## CaSnTeO6 [P312]
TPSS results
E_form: -1.86 eV atom⁻¹

## triclinic Br8 O1 Re2 [P1̄, No. 2]
r2SCAN+rVV10 results
E_form: -0.52 eV atom⁻¹

## cubic Cd1 Sn1 [Pm3̄m, No. 221]
GGA-PBEsol results
E_form: 0.08 eV atom⁻¹

## cubic Cu1 In1 Pt1 Sc1 [F4̄3m, No. 216]
PET-OMat-S (machine-learned potential) results
E_form: -0.64 eV atom⁻¹

## CuAgCdGeSe2Te2 [P1]
PET-MAD-S 1.6 (machine-learned potential) results
E_form: -0.30 eV atom⁻¹

## GdMnO3 [Pnma]
optB88-vdW results
E_form: -2.90 eV atom⁻¹

## triclinic Ca3 H2 O10 Si3 [P1̄, No. 2]
r²SCAN results
E_form: -2.91 eV atom⁻¹

## monoclinic S8 Sb3 Te2 [C2/m, No. 12]
r2SCAN+rVV10 results
E_form: -0.06 eV atom⁻¹

## RbNa2Cu3As2 [R-3m]
r²SCAN results
E_form: -0.40 eV atom⁻¹

## Ag2HgGeTe3Se [Cm]
r2SCAN+rVV10 results
E_form: -0.12 eV atom⁻¹

## rhombohedral Ba1 O8 Pb2 Ta2 [R3m, No. 160]
LAK results
remark: doubtful: it includes the strain energy of another functional's geometry
E_form: -2.67 eV atom⁻¹

## monoclinic Br3 Cl5 Sr4 [Pm, No. 6]
LDA results
E_form: -2.78 eV atom⁻¹

## orthorhombic O4 W1 Zn2 [Imm2, No. 44]
r²SCAN results
E_form: -1.78 eV atom⁻¹

## rhombohedral S9 Ta1 Te1 W4 [R3m, No. 160]
r2SCAN+D3(BJ) results
E_form: -0.91 eV atom⁻¹

## TiRuCoAl [Pmmm]
RPA@PBEsol results
remark: doubtful: it includes the strain energy of another functional's geometry
E_form: -0.63 eV atom⁻¹

## rhombohedral Al2 O6 Sr3 [R3c, No. 161]
r²SCAN results
E_form: -3.19 eV atom⁻¹
measured: Al2 O6 Sr3 (Pa-3): formation enthalpy -844.79 kcal/mol (298 K)

## tetragonal K2 Nb1 O6 Ta1 [P4mm, No. 99]
r²SCAN results
E_form: -2.85 eV atom⁻¹

## Ni8AuPdSn2 [P3m1]
TM results
remark: doubtful: it includes the strain energy of another functional's geometry
E_form: -0.10 eV atom⁻¹

## rhombohedral Cd4 S2 Se1 Te1 [R3m, No. 160]
AM05 results
remark: doubtful: it includes the strain energy of another functional's geometry
E_form: -0.44 eV atom⁻¹

## Pt6Ni5Si [Cmmm]
GGA-PBEsol results
E_form: -0.23 eV atom⁻¹

## orthorhombic Hf1 Ir2 Sc3 [Fmm2, No. 42]
HSE results
E_form: -0.85 eV atom⁻¹

## tetragonal Si2 Sn1 Y5 [I4/mcm, No. 140]
r²SCAN results
E_form: -0.80 eV atom⁻¹

## orthorhombic Ge1 Sn1 Sr2 Te5 [Cmc2₁, No. 36]
r2SCAN+rVV10 results
E_form: -0.97 eV atom⁻¹

## orthorhombic C1 Ca1 Ti1 [Cmme, No. 67]
r²SCAN results
E_form: -0.61 eV atom⁻¹

## hexagonal Au1 Ga1 Mn4 N2 [P6̄m2, No. 187]
r²SCAN results
E_form: -0.44 eV atom⁻¹

## tetragonal Ag1 Ca2 Ga7 [P4mm, No. 99]
r²SCAN results
E_form: -0.41 eV atom⁻¹

## orthorhombic Os2 Si3 [Pbcn, No. 60]
PET-OMat (a learned potential that was trained on PBE), at its own relaxed structure and not DFT's results
E_form: -0.43 eV atom⁻¹
measured: formation enthalpy -49.5 kcal/mol (298 K)

## tetragonal Ta3 W2 [I4/mmm, No. 139]
r²SCAN results
E_form: -0.09 eV atom⁻¹

## LaCuO3 [Pnma]
r²SCAN results
E_form: -2.27 eV atom⁻¹

## monoclinic S1 Se6 Te1 Ti2 Zr2 [Pm, No. 6], 1 + 1 superlattice
r2SCAN+D3(BJ) results
E_form: -1.36 eV atom⁻¹

## orthorhombic Al4 Cu1 Rh1 [Cmmm, No. 65]
WC results
remark: doubtful: it includes the strain energy of another functional's geometry
E_form: -0.44 eV atom⁻¹

## rhombohedral Bi1 I2 Sc2 [R3̄m, No. 166]
r2SCAN+D4 results
E_form: -1.15 eV atom⁻¹